Calculated properties

GGA-PBEsol gives Nb2Cu4TlKS8 in No. 6 a unit cell volume (16 atoms) of 359.8 Å³. r²SCAN predicts that Sn2Ag5Mg2 in No. 38 has a unit cell volume of 360.2 Å³, a number of formula units Z of 2 and a volume per atom of 20.01 Å³. r2SCAN+rVV10 predicts that YB2C2 in P4/mbm has a unit cell volume of 101.3 Å³, a number of atoms in the cell of 10 and a volume per atom of 10.13 Å³. rev-vdW-DF2 predicts that AuBrCl2 in C2221 has a unit cell volume of 443.7 Å³ and a number of atoms in the cell of 16. r²SCAN predicts that RbIn2 in Imma has a unit cell volume (12 atoms) of 407.4 Å³ and a volume per atom of 33.95 Å³. r2SCAN+rVV10 predicts that BeSiSb2 in No. 122 has a unit cell volume of 389.1 Å³ and a number of formula units Z of 4. r²SCAN predicts that TiZr2O3 in No. 189 has a unit cell volume of 73.02 Å³ and a number of atoms in the cell of 6. PET-OMat-S (machine-learned potential) predicts that TlGaSeTe in P4mm has a unit cell volume of 119.2 Å³ and a number of atoms in the cell of 4.